{"compound": "CoNbO4", "space_group": "C2/m", "method": "DFT-HSE06", "calculated energy gap [eV]": 3.37}